First-principles data

## Mg2Pd7Sb2 in Imm2
r2SCAN results
average Mg Bader charge: 1.59 e
average Pd Bader charge: -0.57 e
average Sb Bader charge: 0.41 e

## trigonal Ag1 Al7 Ga4 in P3̄m1
r2SCAN results
average Ag Bader charge: -0.62 e
average Ga Bader charge: -0.49 e
average Al Bader charge: 0.37 e

## trigonal F6 Rb2 Rh1 in P3̄m1
r2SCAN results
average Rb Bader charge: 0.93 e
average Rh Bader charge: 2.00 e
average F Bader charge: -0.64 e

## tetragonal P1 Pd5 V1 in P4/mmm
r2SCAN results
average V Bader charge: 1.26 e
average Pd Bader charge: -0.26 e
average P Bader charge: 0.04 e

## tetragonal V5 Zn2 in I4/mmm
r2SCAN results
average V Bader charge: 0.15 e
average Zn Bader charge: -0.38 e

## monoclinic Br6 Cr1 Na1 Tl2 in P2₁/c
r2SCAN+U+rVV10 results
average Na Bader charge: 0.87 e
average Tl Bader charge: 0.72 e
average Cr Bader charge: 1.52 e
average Br Bader charge: -0.64 e

## tetragonal Ag4 S4 Zr1 in I4̄2m
r2SCAN results
average Ag Bader charge: 0.40 e
average Zr Bader charge: 1.97 e
average S Bader charge: -0.90 e

## tetragonal Ga1 Pd3 in P4/mbm
r2SCAN results
average Pd Bader charge: -0.24 e
average Ga Bader charge: 0.72 e

## cubic Cr4 In1 Li1 S8 in F4̄3m
r2SCAN results
average Li Bader charge: 0.88 e
average In Bader charge: 1.37 e
average Cr Bader charge: 1.42 e
average S Bader charge: -0.99 e

## cubic Fe1 Mn1 Ti2 in Fm3̄m
r2SCAN results
average Ti Bader charge: 1.11 e
average Mn Bader charge: -0.98 e
average Fe Bader charge: -1.24 e

## monoclinic Cs4 K1 O6 Re1 in C2/m
r2SCAN results
average Cs Bader charge: 0.83 e
average K Bader charge: 0.85 e
average Re Bader charge: 3.07 e
average O Bader charge: -1.21 e

## monoclinic O8 P2 Pb1 Zr1 in C2/m
r2SCAN results
average Pb Bader charge: 1.59 e
average Zr Bader charge: 2.80 e
average P Bader charge: 3.89 e
average O Bader charge: -1.52 e

## cubic zirconium dodecaboride (ZrB₁₂) in Fm3̄m
r2SCAN results
average Zr Bader charge: 2.00 e
average B Bader charge: -0.17 e

## Ni(NH3)4(NO2)2 in C2/m
r2SCAN+U+rVV10 results
average Ni Bader charge: 1.23 e
average O Bader charge: -0.63 e
average N Bader charge: -0.63 e
average H Bader charge: 0.42 e

## monoclinic Ca1 Cl6 Pa1 in C2/m
r2SCAN+rVV10 results
average Ca Bader charge: 1.61 e
average Pa Bader charge: 2.51 e
average Cl Bader charge: -0.69 e

## trigonal Br7 Mo3 Se1 in P3m1
r2SCAN+U+rVV10 results
average Mo Bader charge: 1.46 e
average Se Bader charge: -0.67 e
average Br Bader charge: -0.53 e

## monoclinic C₁₃H₁₄Cl₂N₂Zn in P2₁/m
r2SCAN+rVV10 results
average N Bader charge: -1.36 e
average H Bader charge: 0.06 e
average Zn Bader charge: 1.19 e
average C Bader charge: 0.16 e
average Cl Bader charge: -0.70 e

## tetragonal Fe1 Hf2 Mn1 in P4/mmm
r2SCAN results
average Hf Bader charge: 1.08 e
average Mn Bader charge: -0.95 e
average Fe Bader charge: -1.22 e

## triclinic C₂₄H₂₈N₄O₁₄ in P1
r2SCAN+rVV10 results
average C Bader charge: 0.58 e
average H Bader charge: 0.30 e
average O Bader charge: -1.21 e
average N Bader charge: -1.36 e

## GaSb3Se6 in Cmc21
r2SCAN+rVV10 results
average Ga Bader charge: 1.07 e
average Sb Bader charge: 1.03 e
average Se Bader charge: -0.69 e

## tetragonal Ir5 Mn1 Ru2 in I4/mmm
r2SCAN results
average Mn Bader charge: 1.00 e
average Ru Bader charge: 0.29 e
average Ir Bader charge: -0.32 e

## tetragonal Si2 Y5 Zn1 in I4/mcm
r2SCAN results
average Y Bader charge: 1.36 e
average Zn Bader charge: -2.61 e
average Si Bader charge: -2.10 e

## rhombohedral Ba7 Co1 Cu7 O24 Sr1 in R3m
r2SCAN results
average Ba Bader charge: 1.59 e
average Sr Bader charge: 1.65 e
average Cu Bader charge: 1.38 e
average Co Bader charge: 1.75 e
average O Bader charge: -1.01 e

## Ba2PtAmO6 in C2/m
r2SCAN results
average Ba Bader charge: 1.59 e
average Pt Bader charge: 1.63 e
average Am Bader charge: 2.28 e
average O Bader charge: -1.18 e